DFT results

Q: What does r²SCAN give for Cs2SnAs2O6 [P-3m1]?
A: The CV,m at 50 K is 63 J/(mol K), the CV,m at 100 K is 120 J/(mol K), the CV,m at 200 K is 186 J/(mol K), the CV,m at 298 K is 221 J/(mol K), the CV,m at 600 K is 257 J/(mol K) and the CV,m at 1000 K is 268 J/(mol K).

Task: estimate the r²SCAN result for baddeleyite-type NbON [P21/c].
Answer: CV,m at 50 K 3.9 J/(mol K), CV,m at 100 K 16.2 J/(mol K), CV,m at 200 K 39.3 J/(mol K), CV,m at 298 K 52.8 J/(mol K), CV,m at 600 K 67.8 J/(mol K) and CV,m at 1000 K 72.0 J/(mol K)

Q: What does r²SCAN give for In6MoO12 [R-3]?
A: The CV,m at 50 K is 68 J/(mol K), the CV,m at 100 K is 167 J/(mol K), the CV,m at 200 K is 302 J/(mol K), the CV,m at 298 K is 372 J/(mol K), the CV,m at 600 K is 443 J/(mol K) and the CV,m at 1000 K is 462 J/(mol K).

Task: estimate the r2SCAN+rVV10 result for CsEr2Ag3Te5 [Cmcm].
Answer: CV,m at 50 K 164 J/(mol K), CV,m at 100 K 235 J/(mol K), CV,m at 200 K 264 J/(mol K), CV,m at 298 K 270 J/(mol K), CV,m at 600 K 273 J/(mol K) and CV,m at 1000 K 274 J/(mol K)

Q: What does r²SCAN give for Ca5N2Se2 [C2/m]?
A: The CV,m at 50 K is 47.7 J/(mol K), the CV,m at 100 K is 118.8 J/(mol K), the CV,m at 200 K is 181.8 J/(mol K), the CV,m at 298 K is 202.5 J/(mol K), the CV,m at 600 K is 218.7 J/(mol K) and the CV,m at 1000 K is 222.3 J/(mol K).

Q: What does r2SCAN+U give for VSiF6 [R-3]?
A: The CV,m at 50 K is 20.8 J/(mol K), the CV,m at 100 K is 57.6 J/(mol K), the CV,m at 200 K is 115.2 J/(mol K), the CV,m at 298 K is 148.0 J/(mol K), the CV,m at 600 K is 183.2 J/(mol K) and the CV,m at 1000 K is 193.6 J/(mol K).

Task: estimate the r²SCAN result for Ba2NiN2 [I4/mmm].
Answer: CV,m at 50 K 40.5 J/(mol K), CV,m at 100 K 74.5 J/(mol K), CV,m at 200 K 99.0 J/(mol K), CV,m at 298 K 109.0 J/(mol K), CV,m at 600 K 119.5 J/(mol K) and CV,m at 1000 K 123.0 J/(mol K)

Task: estimate the r2SCAN+U result for CaMnFeF6 [P4_2nm].
Answer: CV,m at 50 K 40.5 J/(mol K), CV,m at 100 K 101.7 J/(mol K), CV,m at 200 K 170.1 J/(mol K), CV,m at 298 K 196.2 J/(mol K), CV,m at 600 K 216.9 J/(mol K) and CV,m at 1000 K 221.4 J/(mol K)

Q: What does r2SCAN+rVV10 give for Y3BiS6 [R-3]?
A: The CV,m at 50 K is 66 J/(mol K), the CV,m at 100 K is 146 J/(mol K), the CV,m at 200 K is 212 J/(mol K), the CV,m at 298 K is 231 J/(mol K), the CV,m at 600 K is 245 J/(mol K) and the CV,m at 1000 K is 248 J/(mol K).

Task: estimate the r²SCAN result for SrGe7P12 [R-3].
Answer: CV,m at 50 K 102 J/(mol K), CV,m at 100 K 230 J/(mol K), CV,m at 200 K 378 J/(mol K), CV,m at 298 K 436 J/(mol K), CV,m at 600 K 482 J/(mol K) and CV,m at 1000 K 492 J/(mol K)

Task: estimate the r2SCAN+rVV10 result for AgMg2AlTe4 [I-42m].
Answer: CV,m at 50 K 83.2 J/(mol K), CV,m at 100 K 133.6 J/(mol K), CV,m at 200 K 175.2 J/(mol K), CV,m at 298 K 188.0 J/(mol K), CV,m at 600 K 196.8 J/(mol K) and CV,m at 1000 K 198.4 J/(mol K)

Task: estimate the r²SCAN result for LaPtGe [I41md].
Answer: CV,m at 50 K 38.1 J/(mol K), CV,m at 100 K 59.1 J/(mol K), CV,m at 200 K 69.9 J/(mol K), CV,m at 298 K 72.6 J/(mol K), CV,m at 600 K 74.4 J/(mol K) and CV,m at 1000 K 74.7 J/(mol K)

Q: What does r2SCAN+U give for CoPdF6 [R-3]?
A: The CV,m at 50 K is 25.6 J/(mol K), the CV,m at 100 K is 73.6 J/(mol K), the CV,m at 200 K is 135.2 J/(mol K), the CV,m at 298 K is 163.2 J/(mol K), the CV,m at 600 K is 188.8 J/(mol K) and the CV,m at 1000 K is 195.2 J/(mol K).

Q: What does r²SCAN give for TaSn2 [Fddd]?
A: The CV,m at 50 K is 33.9 J/(mol K), the CV,m at 100 K is 58.5 J/(mol K), the CV,m at 200 K is 69.9 J/(mol K), the CV,m at 298 K is 72.6 J/(mol K), the CV,m at 600 K is 74.4 J/(mol K) and the CV,m at 1000 K is 74.7 J/(mol K).

Q: What does r2SCAN+U give for clinopyroxene CoGeO3?
A: The CV,m at 50 K is 11.5 J/(mol K), the CV,m at 100 K is 36.5 J/(mol K), the CV,m at 200 K is 72.5 J/(mol K), the CV,m at 298 K is 92.0 J/(mol K), the CV,m at 600 K is 114.0 J/(mol K) and the CV,m at 1000 K is 120.5 J/(mol K).

Q: What does r²SCAN give for Nb2Se [C2/m]?
A: The CV,m at 50 K is 17.1 J/(mol K), the CV,m at 100 K is 45.9 J/(mol K), the CV,m at 200 K is 65.4 J/(mol K), the CV,m at 298 K is 70.5 J/(mol K), the CV,m at 600 K is 73.8 J/(mol K) and the CV,m at 1000 K is 74.4 J/(mol K).